Calculated properties

| compound | symmetry | case | functional | median vg (heat carriers, lowest-κ direction) [km/s] | median lifetime of the phonons responsible for heat conduction along the hardest heat-flow direction [ps] |
|---|---|---|---|---|---|
| La₈O₈Te₃Se | P4/mmm | absolute temperature 300 K | r2SCAN | 1.9 | 19 |